Task: estimate the r2SCAN meta-GGA result for intermetallic YPd4Zn3 in R-3m.
Answer: absorption of a small sphere in water (400 to 700 nm) 26 μm²/μm³ and absorption of a small sphere in water (700 to 1350 nm) 4.0 μm²/μm³

Task: estimate the mBEEF result for ordered Sc0.25Ga0.25Al0.5N in Cmmm.
Answer: formation energy -1.15 eV/atom